First-principles data

Sr4PBiSe (I4mm) | revTPSS | unit cell volume (Z = 2) 524.8 Å³
Zr2CoNiGe2 (Pmc21) | DFT (PBEsol) | unit cell volume (Z = 2) 181.5 Å³